formula, symmetry, theory, result
Sm3FeAlS7, P63, r2SCAN meta-GGA, "electrons per atom (filled shells, Sm 5d) 1.8; electrons per atom (filled shells, Fe 3d) 6.4; band centre from the valence band top (filled shells, Fe 3d) -3.24 eV; electrons per atom (filled shells, Al 3p) 1.6; electrons per atom (filled shells, S 3p) 4.8; band centre from the valence band top (filled shells, S 3p) -3.23 eV"
CaYV2O6, Pc, r2SCAN+U, "electrons per atom (filled shells, Y 4d) 1.2; band centre from the valence band top (filled shells, Y 4d) -4.72 eV; electrons per atom (filled shells, V 3d) 3.0; band centre from the valence band top (filled shells, V 3d) -3.34 eV; electrons per atom (filled shells, O 2p) 5.0; band centre from the valence band top (filled shells, O 2p) -4.18 eV"
Co3Se4O10Cl2, C2/m, r2SCAN+U, "electrons per atom (filled shells, Co 3d) 7.2; band centre from the valence band top (filled shells, Co 3d) -2.55 eV; electrons per atom (filled shells, Se 4p) 2.1; band centre from the valence band top (filled shells, Se 4p) -5.19 eV; electrons per atom (filled shells, Cl 3p) 5.6; band centre from the valence band top (filled shells, Cl 3p) -2.23 eV"
C28H36N2O4S2, P-1, r2SCAN+rVV10, "electrons per atom (filled shells, N 2p) 3.4; band centre from the valence band top (filled shells, N 2p) -5.73 eV; electrons per atom (filled shells, S 3p) 3.7; band centre from the valence band top (filled shells, S 3p) -3.56 eV"
NpCo2Si2, I4/mmm, r2SCAN meta-GGA, "electrons per atom (filled shells, Si 3p) 2.8; band centre from the Fermi level (filled shells, Si 3p) -3.50 eV"
TiRhIrIn, F-43m, r2SCAN meta-GGA, "electrons per atom (filled shells, In 5s) 1.1; band centre from the Fermi level (filled shells, In 5s) -7.36 eV; electrons per atom (filled shells, In 5p) 2.4; band centre from the Fermi level (filled shells, In 5p) -4.24 eV"
Ba2TiAs3, Cmcm, r2SCAN+rVV10, "electrons per atom (filled shells, Ba 5p) 6.0; band centre from the Fermi level (filled shells, Ba 5p) -13.85 eV; electrons per atom (filled shells, Ti 3d) 2.8; band centre from the Fermi level (filled shells, Ti 3d) -2.15 eV; electrons per atom (filled shells, As 4s) 1.7; band centre from the Fermi level (filled shells, As 4s) -10.36 eV"
V3MoRh4, Pmma, r2SCAN meta-GGA, "electrons per atom (filled shells, V 3d) 3.8; band centre from the Fermi level (filled shells, V 3d) -1.93 eV; electrons per atom (filled shells, Mo 4d) 5.2; band centre from the Fermi level (filled shells, Mo 4d) -2.77 eV; electrons per atom (filled shells, Rh 4d) 8.2; band centre from the Fermi level (filled shells, Rh 4d) -3.23 eV"
Ag6IrCl12, R-3, r2SCAN+rVV10, "electrons per atom (filled shells, Ag 4d) 9.7; band centre from the Fermi level (filled shells, Ag 4d) -2.72 eV; electrons per atom (filled shells, Ir 5d) 7.2; band centre from the Fermi level (filled shells, Ir 5d) -3.00 eV; electrons per atom (filled shells, Cl 3p) 5.4; band centre from the Fermi level (filled shells, Cl 3p) -3.16 eV"
Fr2WF6, I4/mmm, r2SCAN+U, "electrons per atom (filled shells, W 5d) 3.3; band centre from the valence band top (filled shells, W 5d) -3.99 eV; electrons per atom (filled shells, F 2p) 5.6; band centre from the valence band top (filled shells, F 2p) -4.81 eV"
C8H11CdN9O10, P-1, r2SCAN+rVV10, "electrons per atom (filled shells, Cd 4d) 10; band centre from the valence band top (filled shells, Cd 4d) -6.31 eV; electrons per atom (filled shells, C 2p) 2.2; band centre from the valence band top (filled shells, C 2p) -5.50 eV; electrons per atom (filled shells, O 2p) 4.5; band centre from the valence band top (filled shells, O 2p) -3.40 eV"
Ba2AsI, R-3m, r2SCAN+rVV10, "electrons per atom (filled shells, Ba 5p) 6.0; band centre from the valence band top (filled shells, Ba 5p) -12.88 eV; electrons per atom (filled shells, As 4s) 1.8; band centre from the valence band top (filled shells, As 4s) -8.27 eV; electrons per atom (filled shells, As 4p) 5.0; band centre from the valence band top (filled shells, As 4p) -0.32 eV"